crystal, symmetry, system, method, calculated electronic band gap [eV], observed
chalcopyrite FeAgSe2, -, -, HSE06, 1.71, band gap 0.23 eV (chalcopyrite)
tetragonal TlNaTe2, I4/mcm, -, HSE06, 0.12, -
orthorhombic GaLaBa2O5, Ima2, -, DD-r2SCANH with spin-orbit coupling, 6.29, -
orthorhombic ZnIBr, P2221, -, HSE06, 3.79, -
cubic MgO, Fm-3m, -, HSE06@PBE, 6.52, band gap 7.8 eV (direct)
cubic CdZnSc2, Fm-3m, -, r²SCAN, 0.00, -
BaH2, P42/mnm, -, r2SCAN+rVV10, 2.15, -
cubic SnAg2Cu, Fm-3m, at the lattice parameters of LiAg2Sn, LDA, 0.00, -
rutile HfO2, P42/mnm, "biaxial ε∥ = +2%, (001) plane", PBE, 3.78, unstrained HfO2 (phase not stated): band gap 5.8 eV
CuMg2I2Br3, P21/m, -, r²SCAN, 2.68, -
cubic HgCd3S4, P-43m, -, HSE06, 1.73, -
SrB2S4, Cc, -, HSE06, 3.51, -
monoclinic PdPtGe2, P21/m, -, PBE, 0.00, -
tetragonal V2N, I41/amd, at the lattice parameters of Mo2N, PBE+rVV10L, 0.00, -
WSe2, -, sheet, WC, 1.68, -
tetragonal ReTlO4, I41/a, -, G0W0 with spin-orbit coupling, 5.35, -